{"compound": "o-HfO2", "space_group": "No. 29", "method": "vdW-DF3-opt2", "unit-cell volume (12 atoms) [Å³]": 133.5}
{"compound": "Zr2WMo3N6", "space_group": "No. 156", "method": "r²SCAN", "unit-cell volume [Å³]": 128.6, "number of formula units Z": 1}